Calculated properties

AMSET without the carriers' screening of phonons (r²SCAN's bands fitted to HSE06's, with spin-orbit coupling) run on InNaSb2 (P-42_1m, tetragonal), temperature: 600, bands: hse06, carriers: holes, doping: 19 finished: p-type Seebeck coefficient S (10¹⁹ cm⁻³, 600 K, AMSET) = 308 μV K⁻¹, maximum p-type power factor at 600 K from AMSET = 20.0 μW/(cm K²), AMSET best-axis power factor S²σ at optimal hole doping at 600 K = 21.6 μW/(cm K²), ratio of the maximum p-type power factor along the best axis to the worst-axis power factor at the same carrier concentration (AMSET, 600 K) = 1.3, figure of merit zT at 600 K and optimal hole doping, using an assumed value of κl = 0.83